Ga7BN8 (Cm), N vacancy, site 4b at 0.08 0.28 0.53 by DD-RSH-CAM (remark: further charges may be stable) -> ZPL energy for electron capture by the +2 charge state 3.10 eV, E_rel (e⁻ capture at q = +2) 1.03 eV, average vibrational quantum for electron capture by a centre of charge +2 47 meV, HR factor S, lower limit (e⁻ capture, charge state +2) 22.0, classical energy barrier to non-radiative electron capture by the defect in charge state +2 1.03 eV, luminescence band maximum for radiative capture of an electron by the defect with charge +2 2.07 eV